Computed values

Formula, Symmetry, Case, Method, Remark, Result
tetragonal BaCaMg, I4mm, -, WC, doubtful: it relaxed to a cell whose proportions differ from the given one's by over 8%, lowest optical phonon frequency at Γ (imaginary shown as negative) 102.6 cm⁻¹
monoclinic ordered Cs0.5K0.5PO2, C2, -, DFT (r2SCAN), -, "lowest optical phonon frequency at Γ (imaginary shown as negative) -197.6 cm⁻¹; orientationally averaged electronic relative permittivity εr,∞ 2.984; orientationally averaged refractive index in the long-wavelength limit 1.728"
trigonal Hf2ZrS4Se2, P3m1, -, SevenNet-l3i5+D3(BJ) (machine-learned potential), -, lowest optical phonon frequency at Γ (imaginary shown as negative) 22.89 cm⁻¹
rhombohedral Ta2Mo3, R-3m, -, DFT (r2SCAN), -, lowest optical phonon frequency at Γ (imaginary shown as negative) 154.2 cm⁻¹
In2Ga3As4Sb, R3m, "+2% biaxial strain in the (0001) plane, other dimensions held", DFT (PBEsol), -, lowest optical phonon frequency at Γ (imaginary shown as negative) 29.92 cm⁻¹
trigonal ordered TaMo0.5W0.5C, P3m1, -, DFT (PBEsol), -, lowest optical phonon frequency at Γ (imaginary shown as negative) 73.70 cm⁻¹; ρph(300 K) in the ab plane 15.46 μΩ cm; phonon resistivity ρph parallel to c at room temperature 13.67 μΩ cm; e-ph coupling constant 0.380; electron MFP at room temperature 8.038 nm
Rb2LiTiCl6, P-3m1, -, MACE-MPA-0 (machine-learned potential), -, lowest optical phonon frequency at Γ (imaginary shown as negative) 32.63 cm⁻¹
monoclinic SbSeCl, C2/m, +2% equibiaxial strain in (100), HSE06+D3, -, lowest optical phonon frequency at Γ (imaginary shown as negative) -63.55 cm⁻¹
tetragonal NbNi2Si2, I4/mmm, -, DFT (PBEsol), -, lowest optical phonon frequency at Γ (imaginary shown as negative) 161.2 cm⁻¹
hexagonal YCu, P6_3/mmc, cell parameters taken from YPt, DFT (PBEsol), -, lowest optical phonon frequency at Γ (imaginary shown as negative) 99.72 cm⁻¹
trigonal BaHfP2O8, P-3m1, -, MACE-MPA-0 (machine-learned potential), -, lowest optical phonon frequency at Γ (imaginary shown as negative) -39.53 cm⁻¹
trigonal Ni2CuMg3, P-3m1, -, DFT (r2SCAN), -, lowest optical phonon frequency at Γ (imaginary shown as negative) 113.3 cm⁻¹
monoclinic NbTiGeSi3, C2, -, PET-OMat-S (machine-learned potential), -, lowest optical phonon frequency at Γ (imaginary shown as negative) 149.7 cm⁻¹
monoclinic ordered SiS0.5Se1.5, C2, -, DFT (r2SCAN), -, "lowest optical phonon frequency at Γ (imaginary shown as negative) 71.91 cm⁻¹; mean κ_lat (T = 300 K) 7.123 W/m·K; isotopically pure lattice thermal conductivity κ_pure at room temperature, averaged over x, y and z 7.434 W/m·K"
rhombohedral ordered In0.25Ga0.75P0.75As0.25, R3m, -0.5% equibiaxial strain in (0001), GFN1-xTB (tight binding), -, lowest optical phonon frequency at Γ (imaginary shown as negative) 33.93 cm⁻¹
Ca4As2ClI, R-3m, -, hybrid DFT (HSE06), -, lowest optical phonon frequency at Γ (imaginary shown as negative) 39.17 cm⁻¹
hexagonal CdMoN2, P6_3mc, cell parameters taken from ZnMoN2, DFT (PBEsol), -, lowest optical phonon frequency at Γ (imaginary shown as negative) -59.06 cm⁻¹
rhombohedral Ba3Lu4O9, R32, +1% equibiaxial strain in (0001), DFT (PBEsol), -, "lowest optical phonon frequency at Γ (imaginary shown as negative) 22.44 cm⁻¹; orientationally averaged electronic relative permittivity εr,∞ 4.401; orientationally averaged refractive index in the long-wavelength limit 2.098; refractive index difference ne − no 0.038"
tetragonal ordered CsSr0.5Ca0.5IBr2, I4/mmm, -, MACE-MPA-0 (machine-learned potential), -, lowest optical phonon frequency at Γ (imaginary shown as negative) -32.23 cm⁻¹
hexagonal Zr4GeC2S, P-6m2, -, DFT (PBEsol), -, lowest optical phonon frequency at Γ (imaginary shown as negative) 93.08 cm⁻¹; ρph(300 K) in the ab plane 41.42 μΩ cm; phonon resistivity ρph parallel to c at room temperature 62.06 μΩ cm; e-ph coupling constant 0.674; electron MFP at room temperature 4.981 nm
cubic V2MoFe, Fm-3m, -, DFT (r2SCAN), -, lowest optical phonon frequency at Γ (imaginary shown as negative) 231.8 cm⁻¹
Al3Ge, Pm-3m, -, DFT (PBEsol), -, lowest optical phonon frequency at Γ (imaginary shown as negative) 81.82 cm⁻¹; e-ph coupling constant 0.970; electron MFP at room temperature 8.038 nm
orthorhombic Ga2Sc2BN5, Imm2, -, MACE-MPA-0 (machine-learned potential), -, lowest optical phonon frequency at Γ (imaginary shown as negative) -395.0 cm⁻¹
trigonal CaZn7O8, P3m1, +2.25% equibiaxial strain in (10-10), DFT (r2SCAN), -, "lowest optical phonon frequency at Γ (imaginary shown as negative) 83.88 cm⁻¹; orientationally averaged electronic relative permittivity εr,∞ 4.196; orientationally averaged refractive index in the long-wavelength limit 2.048"
BeSe, P42/mnm, +1% uniaxial strain along [001], DFT (r2SCAN), -, "lowest optical phonon frequency at Γ (imaginary shown as negative) 41.30 cm⁻¹; mean κ_lat (T = 300 K) 38.45 W/m·K; κL perpendicular to c at room temperature 31.23 W/m·K; c-axis κ_lat at room temperature 52.87 W/m·K; isotopically pure lattice thermal conductivity κ_pure at room temperature, averaged over x, y and z 49.70 W/m·K"
triclinic KB3S5, P1, "ε_[010] = +2.4%, uniaxial", DFT (r2SCAN), -, lowest optical phonon frequency at Γ (imaginary shown as negative) 69.15 cm⁻¹
tetragonal MgAg2SnSe4, I-42m, "+1% equibiaxial strain in (100), other strain components zero", HSEsol, -, lowest optical phonon frequency at Γ (imaginary shown as negative) 39.17 cm⁻¹
Rb2MgSiS4, I-42m, -, DFT (r2SCAN), -, lowest optical phonon frequency at Γ (imaginary shown as negative) 54.18 cm⁻¹
cubic Au2In, Fd-3m, -, DFT (PBEsol), -, lowest optical phonon frequency at Γ (imaginary shown as negative) -58.68 cm⁻¹
trigonal Sn2Ge7Si3, P3m1, "+4.5% shear, axes [1-100] and [11-20]", GFN1-xTB (tight binding), -, lowest optical phonon frequency at Γ (imaginary shown as negative) 22.46 cm⁻¹
tetragonal TiZnIn2, P4/mmm, -, hybrid DFT (HSE06), "doubtful: differences from other cells or methods may come from unequal k-meshes, smearings or other settings", lowest optical phonon frequency at Γ (imaginary shown as negative) 100.2 cm⁻¹
orthorhombic CaPtPb2O6, Cmmm, external pressure of 7.5 GPa, PET-OMat-S (machine-learned potential), -, lowest optical phonon frequency at Γ (imaginary shown as negative) 73.39 cm⁻¹